{"formula": "U₂VS₆", "sg": "#14", "xc": "DFT (r2SCAN)", "magnetization M [Bohr magnetons per atom]": 0.56}